Simulation summary

Task: estimate the r²SCAN+rVV10 result for amorphous C95H5 at 3.186 g/cm³ (remark: a learned potential made the glass; the glass is under strong stress).
Answer: pressure 11.0 GPa

Task: estimate the r²SCAN+rVV10 result for amorphous C90H10 at 2.588 g/cm³ (remark: a learned potential made the glass).
Answer: pressure 8.9 GPa